Calculated properties

1. alpha-RuP4 (P21/c): PBEsol unit cell volume 151.8 Å³, number of atoms in the cell 10